DFT results

RaSrSn2O6 (Fm-3m)
functional: r2SCAN meta-GGA
unit cell volume (Z = 4): 560.8 Å³

InGaSc2O6 (R3)
functional: SevenNet-l3i5 (machine-learned potential)
unit-cell volume (hexagonal axes): 354.4 Å³
number of atoms in the cell: 30

GaAl2As3 (gallium aluminum arsenide) (#156)
functional: PET-OMat-S (machine-learned potential)
volume of the conventional unit cell: 141.8 Å³
number of formula units Z: 1

ScTa2NbRe2 intermetallic (#8)
functional: r2SCAN meta-GGA
cell volume (12 atoms): 215.5 Å³

Nb2ZrSe4Te2 (P-3m1)
functional: rev-vdW-DF2
volume of the conventional unit cell: 219.8 Å³
number of atoms in the cell: 9
volume per atom: 24.42 Å³

MoIrSi (molybdenum iridium silicide) (#216)
functional: DFT (PBEsol)
unit-cell volume (Z = 4): 195.6 Å³

Co2AlSi2 (cobalt aluminum silicide) (#164)
functional: MS-PBEl
conventional cell volume (5 atoms): 60.59 Å³

K4ZnSbAs (#160)
functional: PET-OMAD-S (machine-learned potential)
unit cell volume (hexagonal axes): 807.7 Å³
number of formula units Z: 3
volume per atom: 38.46 Å³

MgCdS2 (R3m)
functional: DFT-LDA
volume of the conventional unit cell (hexagonal axes, 12 atoms): 273.3 Å³

RbKI2 (rubidium potassium iodide) (#166)
functional: r2SCAN+rVV10
volume of the unit cell (hexagonal axes): 549.1 Å³
number of formula units Z: 3
volume per atom: 45.76 Å³

Mn6AlBSb (#174)
functional: DFT (PBEsol)
cell volume (9 atoms): 109.0 Å³

La6C2BiSb (#225)
functional: SOGGA
unit-cell volume: 1069 Å³
number of atoms in the cell: 40
volume per atom: 26.72 Å³

CSi7 (#115)
functional: PET-OMAD-S (machine-learned potential)
unit cell volume: 137.9 Å³
number of formula units Z: 1

AuIn intermetallic (#225)
functional: r2SCAN meta-GGA
cell volume (Z = 4): 182.9 Å³

In (#225)
functional: MACE-MPA-0 (machine-learned potential)
unit cell volume (4 atoms): 108.8 Å³

LiMoO3 (lithium molybdenum oxide) (#44)
functional: r2SCAN meta-GGA
unit cell volume (40 atoms): 415.2 Å³

ZrCrN2 (zirconium chromium nitride) (#164)
functional: r2SCAN meta-GGA
remark: not the ground state
unit cell volume: 43.16 Å³
number of formula units Z: 1
volume per atom: 10.79 Å³

LaIrZn2 (Cmcm)
functional: r2SCAN meta-GGA
volume of the conventional unit cell: 316.8 Å³
number of atoms in the cell: 16
volume per atom: 19.80 Å³

W2SSe3 (#156)
functional: PBE+D3(BJ)
conventional cell volume: 115.1 Å³
number of formula units Z: 1
volume per atom: 19.18 Å³

MnPdTe (manganese palladium telluride) (#216)
functional: r2SCAN meta-GGA
volume of the conventional unit cell (Z = 4): 252.1 Å³
volume per atom: 21.01 Å³

Rh8Cu3 intermetallic (#166)
functional: r2SCAN meta-GGA
unit cell volume (hexagonal axes): 436.6 Å³
number of atoms in the cell: 33

WO3 (Cc)
functional: PBE0
unit-cell volume (Z = 8): 536.6 Å³

Heusler TiFe2Sn (Fm-3m)
functional: DFT (PBEsol)
cell volume V: 211.7 Å³
number of atoms in the cell: 16

A15 Cr3Ru
functional: DFT (PBEsol)
volume of the unit cell: 95.76 Å³
number of atoms in the cell: 8